Computed values

r²SCAN predicts that NpCa2Na3S6 (#12) has a volume of 22.9 Å³ per atom.
r²SCAN predicts that Al16Ni7Hf6 (#225) has a volume of 14.7 Å³ per atom.
PET-OMAD-S (machine-learned potential) gives Pt3LaB (#221) a volume of 16.9 Å³ per atom.
r²SCAN predicts that a random solid solution of Zn0.622Pb0.378S (#216) (remark: The cell didn't keep the structure that is given, since its atoms moved up to 1.4 Å from their sites and it was strained by 6%, so its values are those of a distorted form) has a volume of 23.2 Å³ per atom.
r2SCAN+rVV10 gives Ga2Cu2Se3S (#5) (P = 3 GPa) a volume of 20.0 Å³ per atom.
r²SCAN gives Au5Cu6Pd (#71) a volume of 14.3 Å³ per atom.
SevenNet-0 (machine-learned potential) gives MgZn7S5Se3 (P3m1) a volume of 21.8 Å³ per atom.
r²SCAN gives Ag2PtRhBa6 (#14) a volume of 39.8 Å³ per atom.
PET-OMat-S (machine-learned potential) gives Au9Pt2Ni (#12) a volume of 16.9 Å³ per atom.
r²SCAN predicts that NbHf3C4 (#166) has a volume of 12.2 Å³ per atom.
r²SCAN gives Mn3Cr3C (#227) a volume of 11.9 Å³ per atom.
r²SCAN predicts that Cd18Zr36N19 (#38) has a volume of 16.8 Å³ per atom.
HSE06 predicts that In2NaKI4 (#10) has a volume of 42.2 Å³ per atom.
SG4 gives In2ZnY3 (#123) a volume of 24.3 Å³ per atom.
sX-LDA gives Ga2Mg2S5 (#164) (biaxially strained by +1% in the (0001) plane) a volume of 19.6 Å³ per atom.
r²SCAN gives MgPtMoO6 (P-1) a volume of 10.8 Å³ per atom.